Formula; Case; Method; Remark; Result; experiment
YAg/O-terminated diamond (100); -; r2SCAN with HSE06 band edges; this method failed its lab check; "electron barrier 4.29 eV; hole barrier 1.01 eV"; -
P63/mmc NiSb(0001) on I4/mmm BaO2(110), fit 3; -; r2SCAN+rVV10 with HSE06 band edges; this method failed a lab check: a barrier's change between two metals on one substrate; "electron barrier 0.758 eV; hole barrier 3.10 eV"; -
Sn(100) on ZrO2(001) (baddeleyite structure); -; r2SCAN+rVV10 with HSE06 band edges; -; electron barrier 1.11 eV; -
NiSi2 (111) on MoSe2 (0001); -; r2SCAN+rVV10 with HSE06 band edges; this method failed a lab check: a barrier's change between two metals on one substrate; "electron barrier 0.56 eV; hole barrier 0.84 eV"; -
TiGe2 on GaSb(001); -; r2SCAN with HSE06 band edges; "this method failed a lab check: a barrier's change between two contacts on one III–V crystal; this method failed a lab check: a barrier's change between two nitrides or other such compounds on Si or Ge"; "electron barrier 0.356 eV; hole barrier 0.181 eV"; -
Fm-3m Au(111) on Pnma GeS(001), fit 4; -; r2SCAN+rVV10 with HSE06 band edges; this method failed a lab check: a barrier's change between two metals on one substrate; "electron barrier 1.06 eV; hole barrier 0.632 eV"; -
amorphous PrYO3 on Ge; -; r2SCAN with hybrid band edges; "a learned potential made the glass; this method failed its lab check; 4f levels left out"; "electron barrier 2.658 eV; hole barrier 2.106 eV"; -
P-3m1 Ag2F(10-10) on P-4m2 Ga2AsP(100) [zincblende (110)]; -; r2SCAN+rVV10 with HSE06 band edges; this method failed a lab check: a barrier's change between two metals on one substrate; "electron barrier 1.44 eV; hole barrier 0.32 eV"; -
NiGe (011) on CaCd2As2 (10-11); -; r2SCAN+rVV10 with HSE06 band edges; this method failed a lab check: a barrier's change between two metals on one substrate; "electron barrier 0.477 eV; hole barrier 0.428 eV"; -
Nb/AlN (0001); -; r2SCAN with HSE06 band edges; this method failed its lab check; "electron barrier 2.85 eV; hole barrier 2.76 eV"; -
Ir4Si5 (001) on SiC2N4 (111); -; r2SCAN+rVV10 with HSE06 band edges; this method failed a lab check: a barrier's change between two metals on one substrate; "electron barrier 1.94 eV; hole barrier 3.62 eV"; -
La segregated on the Ti site at the C49-TiSi2(021)/Si(110) contact interface; at a coverage of 1.19 × 10¹⁴ atoms cm⁻²; HSE06; "an idealized interface; the same calculation in r2SCAN failed its lab check"; "electron barrier 0.52 eV; hole barrier 0.63 eV"; -
IrGe (011) on trigonal SiO2 (10-10); -; r2SCAN+rVV10 with HSE06 band edges; this method failed a lab check: a barrier's change between two metals on one substrate; "electron barrier 4.39 eV; hole barrier 3.47 eV"; -
W2B/GaP (100); -; r2SCAN with HSE06 band edges; this method failed its lab check; "electron barrier 0.77 eV; hole barrier 1.46 eV"; -
Tb on AlP(001); -; r2SCAN with HSE06 band edges; "this method failed a lab check: a barrier's change between two contacts on one III–V crystal; this method failed a lab check: a barrier's change between two nitrides or other such compounds on Si or Ge; 4f levels left out"; "electron barrier 0.18 eV; hole barrier 2.08 eV"; -
ScAs on GaAs(001); -; r2SCAN with HSE06 band edges; "this method failed a lab check: a barrier's change between two contacts on one III–V crystal; this method failed a lab check: a barrier's change between two nitrides or other such compounds on Si or Ge"; "electron barrier 1.06 eV; hole barrier 0.166 eV"; "ScAs on GaAs: Schottky barrier for electrons = 0.81 eV (approximate; depends on GaAs orientation and deposition)"
I4/mmm Gd2BiO2(103) on P-1 Mg2V2O7(001); -; r2SCAN+rVV10 with HSE06 band edges; "this method failed a lab check: a barrier's change between two metals on one substrate; 4f levels left out"; "electron barrier 0.39 eV; hole barrier 3.83 eV"; -
NiTe2 (0001) on hexagonal BN (0001); -; r2SCAN+rVV10 with HSE06 band edges; this method failed a lab check: a barrier's change between two metals on one substrate; "electron barrier 3.29 eV; hole barrier 2.22 eV"; -
Zr3Ge (110) on CaZnF4 (001); -; r2SCAN+rVV10 with HSE06 band edges; this method failed a lab check: a barrier's change between two metals on one substrate; "electron barrier 1.24 eV; hole barrier 6.59 eV"; -
YGa on BAs(110); -; r2SCAN with HSE06 band edges; this method failed its lab check; "electron barrier 1.62 eV; hole barrier 0.14 eV"; -
Pm-3m NdZn(110) on R-3m B(01-12); -; r2SCAN+rVV10 with HSE06 band edges; "this method failed a lab check: a barrier's change between two metals on one substrate; 4f levels left out"; "electron barrier 1.31 eV; hole barrier 0.743 eV"; -
Zr3Fe/GaN (000-1); -; r2SCAN with HSE06 band edges; this method failed its lab check; "electron barrier -0.37 eV; hole barrier 3.53 eV"; -
Ag (100) on SiS2 (010); -; r2SCAN+rVV10 with HSE06 band edges; this method failed a lab check: a barrier's change between two metals on one substrate; "electron barrier 0.647 eV; hole barrier 3.23 eV"; -
W5Si3 on InGaAs2(110); -; r2SCAN with HSE06 band edges; this method failed its lab check; "electron barrier -0.08 eV; hole barrier 0.60 eV"; -
Au (111) in contact with BAs (110); -; r2SCAN+rVV10 with HSE06 band edges; -; electron barrier 1.43 eV; -
Rh2Sn/4H-SiC (0001); -; r2SCAN with HSE06 band edges; this method failed its lab check; "electron barrier 1.24 eV; hole barrier 1.90 eV"; -
Ta (110) in contact with polar orthorhombic hafnia-structured ZrO2 (110); -; r2SCAN+rVV10 with HSE06 band edges; -; electron barrier 1.35 eV; -
Sm (0001) on BaF2 (110), fit 3; -; r2SCAN+rVV10 with HSE06 band edges; "this method failed a lab check: a barrier's change between two metals on one substrate; 4f levels left out"; "electron barrier 1.89 eV; hole barrier 6.95 eV"; -